DFT results

formula & space group & theory & result \\
\hline
orthorhombic V-Mo-Sn compound V$_{12}$MoSn$_{3}$ & Pmmm & DFT (r2SCAN) & energy above the convex hull 44 meV atom⁻¹; energy of cohesion 4.55 eV/atom; Fermi-level density of states 1.04 per eV per atom; bare electronic specific heat coefficient γ 39.0 mJ/(mol K²); D$_{calc}$ 7.44 g cm⁻³; ΔH$_{f}$ (incl. SOC) -0.088 eV/atom \\
orthorhombic ordered Zr$_{0.25}$Ti$_{0.25}$Hf$_{0.5}$O$_{2}$ & Immm & DFT (r2SCAN) & lowest ω$_{opt}$(Γ) (< 0 if imaginary) 65.01 cm⁻¹; isotropically averaged linear thermal expansion coefficient (TEC) at room temperature 4.279 10⁻⁶/K; Grüneisen constant γ at room temperature 1.092; heat capacity C$_{p}$ at room temperature 57.30 J/(mol K); absolute entropy at 298.15 K 56.70 J/(mol K) \\